Simulation summary

r2SCAN+rVV10 run on Ta (110) on NbO (110) (niobium monoxide type) finished: work of separation = 3.91 J/m^2, W_ad (capped at 2γ_metal) = 3.91 J/m^2, contact angle = 68 deg, interface spacing = 1.52 Å
r2SCAN+rVV10 run on cubic Ge (110) with an orthorhombic LaInO₃ (001) overlayer, coincidence cell 2 finished: work of separation = 1.41 J/m^2, closest atomic contact across the interface = 1.84 Å, interfacial dipole = -0.849 eV